Simulation summary

We ran DFT (PBEsol) on In2O3 [R3m] and found that its conventional cell volume (hexagonal axes) is 199.9 Å³ and its number of formula units Z is 3.